formula & symmetry & case & theory & remark & result \\
\hline
BaCu2Se2 & I4/mmm & holes & r²SCAN + SOC & The undoped crystal's own electrons and holes change the coefficient by 10 μV/K or more up to 10¹⁸ per cm³ at 600 K and up to 10¹⁹ at 900 K, and the second set's often at heavier doping and lower temperature too. Those values, of which some even have their sign reversed, hang on the gap, and on giving electrons and holes the same relaxation time. r2SCAN usually makes a gap too narrow. HSE06 gives these bands a gap of 1.16 eV & peak τ-scaled power factor σS²/τ at 300 K 17 ×10¹⁰ W/(m K² s); peak τ-scaled power factor σS²/τ at 600 K 44 ×10¹⁰ W/(m K² s); peak τ-scaled power factor σS²/τ at 900 K 65 ×10¹⁰ W/(m K² s) \\
Ga$_2$CuNiIr$_4$ & P4/mmm & neutral Cu vacancy defect, 32-atom simulation cell & DFT (PBEsol) & - & average displacement of first-nearest-neighbor atoms away from the defect site -0.014 angstrom; maximum displacement of a host atom from its unrelaxed position 0.034 angstrom \\